First-principles data

Experiment gives Sn (white tin, I41/amd) a density of 7.29 g/cm³ (288 K). Experiment gives Sn (β (body-centered tetragonal), I41/amd) a cohesive energy of 3.1 eV per atom.
Q: What does r²SCAN give for Sn (space group P6/mmm)?
A: The mass per unit volume is 7.17 g/cc, the cohesion energy is 3.13 eV per atom and the DOS at EF is 0.473 per eV per atom.

Experimentally, Ba3Mn2O8 (R-3m) has a density of 5.25 g/cm³.
Task: estimate the r²SCAN+U result for barium manganate(V) (space group #166).
Answer: mass per unit volume 5.33 g/cc and formation energy ΔEcp relative to the most competing phases 0 meV per atom

Q: What does r²SCAN give for ZrZnGa2 (space group #123)?
A: The mass per unit volume is 7.44 g/cc, the formation energy ΔEcp relative to the most competing phases is -12 meV per atom, the cohesion energy is 3.74 eV per atom and the DOS at EF is 0.22 per eV per atom.

Task: estimate the r²SCAN result for amorphous Fe0.51Ni0.34B0.15 (remark: a learned potential made the glass).
Answer: dens. 7.84 g/cc

Q: What does r²SCAN+rVV10 give for amorphous Ge0.08As0.28Se0.59S0.05 (remark: a learned potential made the glass)?
A: The mass density ρm is 4.239 g/cc, the Young's modulus (Y) is 14.321 GPa, the average coordination number is 2.437, the bond length averaged over all bonds is 2.398 Å and the E_form is -0.081 eV per atom.

Q: What does r²SCAN give for Y3InAs2Te2 (space group R-3m)?
A: The mass per unit volume is 5.72 g/cc, the formation energy ΔEcp relative to the most competing phases is 26 meV per atom, the cohesion energy is 4.60 eV per atom and the DOS at EF is 0.13 per eV per atom.

Q: What does r²SCAN+rVV10 give for GaNbWS5 (space group #6)?
A: The mass per unit volume is 5.71 g/cc, the formation energy ΔEcp relative to the most competing phases is 77 meV per atom and the cohesion energy is 5.15 eV per atom.

Q: What does r²SCAN give for Ti3MnO (space group #221)?
A: The mass per unit volume is 5.18 g/cc, the formation energy ΔEcp relative to the most competing phases is 36 meV per atom, the cohesion energy is 5.23 eV per atom and the DOS at EF is 0.81 per eV per atom.

Task: estimate the r²SCAN result for Au2ZnGa2 (space group #194).
Answer: mass per unit volume 10.71 g/cc, formation energy ΔEcp relative to the most competing phases 37 meV per atom, cohesion energy 2.99 eV per atom and DOS at EF 0.32 per eV per atom

Q: What does r²SCAN+rVV10 give for amorphous Sn61In39 oxide (remark: a learned potential made the glass)?
A: The dens. is 6.76 g/cc.

Q: What does r²SCAN give for Al6NP3As2 (space group #6)?
A: The mass per unit volume is 3.019 g/cc, the mean nearest-neighbour (NN) spacing is 2.224 Å, the lattice parameter along the a axis is 6.548 Å, the unit cell dimension b is 3.792 Å, the c lattice constant is 9.273 Å and the β (conventional cell) is 90.48 degrees.

Task: estimate the r²SCAN result for Mo3B4O15 (space group Pm).
Answer: mass per unit volume 3.46 g/cc, formation energy ΔEcp relative to the most competing phases 32 meV per atom and cohesion energy 6.08 eV per atom

Q: What does r²SCAN+rVV10 give for amorphous As0.16P0.05Se0.79 (remark: a learned potential made the glass)?
A: The mass density ρm is 4.225 g/cc, the Young's modulus (Y) is 13.264 GPa, the average coordination number is 2.206, the bond length averaged over all bonds is 2.375 Å and the E_form is 0.031 eV per atom.

Q: What does r²SCAN give for Ni6ZnGa8 (space group #221)?
A: The mass per unit volume is 8.46 g/cc, the formation energy ΔEcp relative to the most competing phases is 122 meV per atom, the cohesion energy is 3.76 eV per atom and the DOS at EF is 0.35 per eV per atom.

Task: estimate the r²SCAN result for Ag2HfO3 (space group R3).
Answer: mass per unit volume 8.42 g/cc, formation energy ΔEcp relative to the most competing phases 41 meV per atom and cohesion energy 5.37 eV per atom

Task: estimate the r²SCAN+rVV10 result for PtCrSe4 (space group #12).
Answer: mass per unit volume 7.57 g/cc

Task: estimate the r²SCAN result for TmCrS3 (space group #182).
Answer: mass per unit volume 5.06 g/cc and formation energy ΔEcp relative to the most competing phases 41 meV per atom

Q: What does r²SCAN give for MgSc3C (space group #221)?
A: The mass per unit volume is 2.890 g/cc, the mean nearest-neighbour (NN) spacing is 2.499 Å, the lattice parameter along the a axis is 4.616 Å and the mean distance between the scandium site and the 2 closest atoms is 2.308 Å.

Task: estimate the r²SCAN result for W2Ni15GaSb2 (space group #166).
Answer: mass per unit volume 10.91 g/cc, formation energy ΔEcp relative to the most competing phases 90 meV per atom, cohesion energy 4.73 eV per atom and DOS at EF 0.64 per eV per atom

Task: estimate the r²SCAN+rVV10 result for Zn2TeS (space group #122).
Answer: mass per unit volume 5.16 g/cc, formation energy ΔEcp relative to the most competing phases 37 meV per atom and cohesion energy 2.95 eV per atom

Q: What does rev-vdW-DF2 give for SrWON2 (space group #33)?
A: The mass per unit volume is 8.07 g/cc.

Q: What does LDA give for ScPt5Ge (space group #123)?
A: The mass per unit volume is 16.72 g/cc, the formation energy ΔEcp relative to the most competing phases is -32 meV per atom and the DOS at EF is 0.37 per eV per atom.

Task: estimate the r²SCAN+rVV10 result for amorphous As0.45Se0.38S0.17 (remark: a learned potential made the glass).
Answer: dens. 4.11 g/cc

Q: What does r²SCAN+rVV10 give for amorphous Hf76Al19Nb5 oxide (remark: a learned potential made the glass)?
A: The dens. is 8.27 g/cc.